DFT results

compound, symmetry, functional, V/N [Å³/atom]
Y3PSb2, I4/mmm, PET-OMAD-S (machine-learned potential), 26.4